SrNb2O4 (Pbcm), interstitial H / r2SCAN with HSE06 band edges / transition level above valence band (+1/-1) 0.30 eV / transition level below conduction band (+1/-1) 1.60 eV
ordered CdTe₀.₅Se₀.₅ (I4̄2d, no. 122), antisite Te on the Cd sublattice / r2SCAN+rVV10 with HSE06 band edges / transition level above valence band (+2/+1) 0.18 eV / transition level below conduction band (+2/+1) 1.29 eV / transition level above valence band (+1/0) 0.61 eV / transition level below conduction band (+1/0) 0.85 eV / transition level above valence band (0/-1) 1.37 eV / transition level below conduction band (0/-1) 0.10 eV
zirconium orthosilicate (I4₁/amd, no. 141), interstitial H adjacent to Y incorporated on the Zr sublattice / PBE0 / transition level above valence band (0/-2) 5.47 eV
Ag₂Al₂SSe₃ (C2, no. 5), missing S atom / HSE / transition level above valence band (+2/0) 0.84 eV / transition level below conduction band (+2/0) 1.66 eV / transition level above valence band (0/-1) 2.26 eV / transition level below conduction band (0/-1) 0.24 eV
Ba₂LaO₆Ta (C2/m, no. 12), Zr incorporated on the La sublattice / HSE (remark: further charges may be stable) / transition level above valence band (+1/0) 5.10 eV / transition level below conduction band (+1/0) 0.00 eV
K3Ag3As2 (R-3m), interstitial K / r2SCAN+rVV10 with HSE06 band edges / transition level above valence band (+1/0) 1.61 eV / transition level below conduction band (+1/0) 0.03 eV
Ba₂LaNbO₆ (C2/m, no. 12), Mg incorporated on the La sublattice / r2SCAN with HSE06 band edges / transition level above valence band (+3/+2) 0.79 eV / transition level below conduction band (+3/+2) 3.79 eV / transition level above valence band (+2/-1) 1.20 eV / transition level below conduction band (+2/-1) 3.39 eV
barium silicofluoride (R3̄m, no. 166), O incorporated on the F sublattice / r2SCAN with HSE06 band edges / transition level above valence band (+1/0) 1.51 eV / transition level below conduction band (+1/0) 8.65 eV / transition level above valence band (0/-1) 4.42 eV / transition level below conduction band (0/-1) 5.75 eV
KNaNdTaO5 (P4/nmm), W on Ta's site / HSE (remark: 4f levels left out) / transition level above valence band (+1/0) 3.75 eV / transition level below conduction band (+1/0) 1.22 eV
o-hafnium dioxide (Pca2₁, no. 29), native O interstitial / PBE0 / transition level above valence band (0/-2) 2.75 eV
4H-silicon carbide (P6₃mc, no. 186), interstitial H / r2SCAN with HSE06 band edges / transition level above valence band (+1/-1) 1.82 eV / transition level below conduction band (+1/-1) 1.32 eV
Ba₃Bi₂O₁₆P₄ (C2/c, no. 15), La incorporated on the Ba sublattice, 4e site (0, 0.05, 0.25) / r2SCAN with HSE06 band edges / transition level above valence band (+1/0) 3.88 eV / transition level below conduction band (+1/0) 1.65 eV
AsCdPSi (Cc, no. 9), missing P atom / r2SCAN with HSE06 band edges (remark: further charges may be stable) / transition level above valence band (-1/-2) 1.77 eV / transition level below conduction band (-1/-2) 0.05 eV
barium borophosphate (P3₂21, no. 154), interstitial H / DD-RSH-CAM / transition level above valence band (+1/-1) 5.95 eV / transition level below conduction band (+1/-1) 4.03 eV
AsInS₃ (Cmc2₁, no. 36), Sn incorporated on the In sublattice / r2SCAN+rVV10 with HSE06 band edges / transition level above valence band (+1/-1) 0.97 eV / transition level below conduction band (+1/-1) 0.53 eV
Ba₂O₅Y₂ (C2/m, no. 12), Cl incorporated on the O sublattice, 2a (0, 0, 0) / r2SCAN with HSE06 band edges (remark: further charges may be stable) / transition level above valence band (+1/0) 4.32 eV / transition level below conduction band (+1/0) 0.03 eV
AgGeInTe₄ (I4̄, no. 82), Mg incorporated on the In sublattice / r2SCAN+rVV10 with HSE06 band edges / transition level above valence band (0/-1) 0.03 eV / transition level below conduction band (0/-1) 1.32 eV
Y6SeO12 (R-3), Y vacancy / r2SCAN with HSE06 band edges / transition level above valence band (0/-1) 1.60 eV / transition level below conduction band (0/-1) 2.31 eV / transition level above valence band (-2/-3) 2.11 eV / transition level below conduction band (-2/-3) 1.80 eV
2H-molybdenum diselenide, As incorporated on the Se sublattice / r2SCAN+rVV10 with HSE06 band edges (remark: The perfect crystal gains by a distortion that a defect or a carrier set off in another calculation, so it is probably unstable at 0 K, and these numbers are for the undistorted form) / transition level above valence band (0/-1) 0.10 eV / transition level below conduction band (0/-1) 1.38 eV
BiCa₂O₆V (Cmc2₁, no. 36), interstitial H / HSE (remark: further charges may be stable) / transition level above valence band (+1/0) 2.96 eV / transition level below conduction band (+1/0) 1.25 eV / transition level above valence band (0/-1) 3.17 eV / transition level below conduction band (0/-1) 1.04 eV
BeMgP₄Si₂ (I4̄, no. 82), missing Si atom, 2d site at (0, 0.5, 0.75) / HSE / transition level above valence band (+2/+1) 0.54 eV / transition level below conduction band (+2/+1) 1.44 eV / transition level above valence band (+1/0) 0.59 eV / transition level below conduction band (+1/0) 1.39 eV
aluminum nitride, missing Al atom adjacent to Ca incorporated on the Al sublattice / HSE (remark: Ca_Al–v_Al(-4) may not be converged; Ca_Al–v_Al can rearrange into a lower defect) / transition level above valence band (-3/-4) 3.19 eV / transition level below conduction band (-3/-4) 2.40 eV
lithiowodginite (LiO₈Ta₃), F incorporated on the O sublattice, 8f site, fractional coordinates 0.15, 0.05, 0.06 / r2SCAN with HSE06 band edges (remark: further charges may be stable) / transition level above valence band (+1/0) 4.61 eV / transition level below conduction band (+1/0) 0.33 eV
β-zirconium nitride bromide, Gd incorporated on the Zr sublattice / HSE (remark: 4f levels left out) / transition level above valence band (+1/0) 0.05 eV / transition level below conduction band (+1/0) 2.31 eV / transition level above valence band (0/-1) 0.12 eV / transition level below conduction band (0/-1) 2.25 eV
CCl₂N₂Sr₂ (C2/m, no. 12), missing N atom / DD-RSH-CAM / transition level above valence band (-2/-3) 6.94 eV / transition level below conduction band (-2/-3) 0.18 eV
pre-perovskite PbTiO3 (I4/m), interstitial Ti / DD-RSH-CAM / transition level above valence band (+3/+2) 2.57 eV / transition level below conduction band (+3/+2) 1.77 eV / transition level above valence band (+2/+1) 3.34 eV / transition level below conduction band (+2/+1) 1.00 eV
defect chalcopyrite zinc aluminum selenide, native Al interstitial / r2SCAN with HSE06 band edges / transition level above valence band (+3/+1) 1.98 eV / transition level below conduction band (+3/+1) 1.31 eV / transition level above valence band (+1/0) 3.25 eV / transition level below conduction band (+1/0) 0.04 eV
CuPdS₃Sb (P2₁2₁2₁, no. 19), Mg incorporated on the Cu sublattice / r2SCAN with HSE06 band edges (remark: further charges may be stable) / transition level above valence band (+1/0) 1.33 eV / transition level below conduction band (+1/0) 0.02 eV
stannite Cu2HgSiTe4 (I-42m), Si on Cu's site / HSE / transition level above valence band (+1/-1) 0.71 eV
AlCdSSb (R3m, no. 160), Pm incorporated on the Cd sublattice / r2SCAN+rVV10 with HSE06 band edges (remark: 4f levels left out) / transition level above valence band (+1/0) 1.02 eV / transition level below conduction band (+1/0) 0.02 eV
ordered CdSe₀.₅S₀.₅ (P3m1, no. 156), antisite Se on the Cd sublattice, Wyck. 1b, frac. coords. 1/3 2/3 0.48 / HSE / transition level above valence band (+2/+1) 0.29 eV / transition level below conduction band (+2/+1) 1.44 eV / transition level above valence band (+1/0) 0.62 eV / transition level below conduction band (+1/0) 1.11 eV / transition level above valence band (0/-2) 1.63 eV / transition level below conduction band (0/-2) 0.11 eV
HgZnS2 (Cm), Zn on Hg's site, site 2a at 0 0 0 / DD-RSH-CAM (remark: further charges may be stable) / transition level above valence band (+2/0) 0.05 eV / transition level below conduction band (+2/0) 1.86 eV